Crystal; Space group; Theory; Distance to the next valence band [eV]
barium calcium germanide (BaCa₃Ge₂); #26; r²SCAN; 0.08
ZnSbF₅; #9; r²SCAN; 0.06
LiTiIrSi; F-43m; r²SCAN; 0.00
lanthanum scandium tantalum oxide (La₂ScTaO₇); #74; r²SCAN; 0.01
RbK2NaH4; Cmcm; r²SCAN; 0.00
yttrium scandium oxide (YScO₃); #74; r²SCAN; 0.48
Tl3YSc2Se6; C2/m; r2SCAN+rVV10; 0.98
CaHgSiO₄·H₂O; #9; r²SCAN; 0.09